First-principles data

r2SCAN run on Ir6Nb7 (R-3m), 193Ir Mössbauer spectrum finished: isomer shift against Ir metal (Ir) = 1.39 mm/s
r2SCAN run on BaSr3S4 (Cmmm) finished: formation energy = -2.46 eV/atom
r2SCAN run on NiRh2Sn (I4/mmm) finished: states at Fermi level with spin-orbit coupling = 0.68 per eV per atom
r2SCAN run on PdPtSn (P-62m), Sn-site Bi (Bi(Sn)) (next to 6 Pd and 3 Pt), 1 of 9 replaced finished: lattice constant a = 7.310 Å, lattice constant c = 3.416 Å, mean distance from the doped site to its 9 nearest neighbours = 2.844 Å, change in volume per atom = 1.072 %
r2SCAN run on Ge2LaMgPd (I-4m2) finished: mean Bader charge (La) = 1.50 e, mean Bader charge (Mg) = 1.58 e, mean Bader charge (Pd) = -0.90 e, mean Bader charge (Ge) = -1.08 e
r2SCAN run on TaV5Mo2 (I4/mmm) finished: reflectance (450 nm) = 53 %, reflectance (550 nm) = 58 %, reflectance (633 nm) = 58 %, reflectance (650 nm) = 58 %
HSE06+SOC run on Bi3InSn2Se8 (C2/m) finished: undoped conductivity over relaxation time (300 K) = 0.35 ×10¹⁸ per Ω m s, undoped conductivity over relaxation time (600 K) = 2.1 ×10¹⁸ per Ω m s, undoped conductivity over relaxation time (900 K) = 4.5 ×10¹⁸ per Ω m s
r2SCAN run on Ag3Cu2Y6Zn (I4mm) finished: computed band gap = 0.00 eV
r²SCAN with HSE06 band edges run on NiSi on BeTe(001) (remark: this method failed a lab check: a barrier's change between two contacts on one III–V crystal; this method failed a lab check: a barrier's change between two nitrides or other such compounds on Si or Ge) finished: electron barrier = 1.88 eV, hole barrier = 0.53 eV
HSE06 run on GeLiNd (P-62m), CB electrons finished: Seebeck coefficient at 600 K (doping 1e+18 per cm³) = -41 μV/K, Seebeck coefficient at 600 K (doping 1e+19 per cm³) = -53 μV/K, Seebeck coefficient at 600 K (doping 1e+20 per cm³) = -75 μV/K, Seebeck coefficient at 600 K (doping 1e+21 per cm³) = -18 μV/K
PBEsol run on WMo2 (P-1), -3% biaxial strain in the (010) plane finished: lowest optical phonon at the zone centre (negative if imaginary) = 126.8 cm⁻¹
r2SCAN run on PSbZr2 (P6_3/mmc), (11-20) slab, 3.8 Å thin film finished: mean distance to the nearest neighbour = 2.616 Å, distance between the film's outermost nuclei = 3.245 Å, shortest distance between two atoms = 2.529 Å
r2SCAN run on scheelite-type yttrium vanadate finished: band gap's slope at 300 K (by thermal expansion) = -0.02 meV/K, band gap's zero point shift (by thermal expansion) = -7 meV, band gap's shift at 300 K (by thermal expansion) = -9 meV
r2SCAN run on Ca2HgSn (Fm-3m) finished: shear modulus = 31.2 GPa, Young's modulus = 74.1 GPa, Poisson ratio = 0.19, density = 5.93 g/cm³, hydrostatic bulk modulus = 39.8 GPa, universal anisotropy index = 0.01
r2SCAN run on LaNO5Ta2 (P2_1) finished: hole mass (at 9° from c) = 2.8 m_e, hole mass (along b) = 7.2 m_e, hole mass (at 9° from the normal to the bc plane) = 15 m_e
r²SCAN with HSE06 band edges run on AgCdCuSe4Si (I-4), Cd-site Li (Li(Cd)), in the growth environment that most promotes this defect finished: formation energy with Fermi level in mid gap = 0.17 eV